compound  symmetry  theory  m*_DOS,h (HSE06) [mₑ]
Pb2ZrTiO6  P4mm  HSE06 with spin-orbit coupling where it matters, at 300 K  0.97
marcasite-type RuP2  #58  HSE06 with spin-orbit coupling where it matters, at 300 K  0.84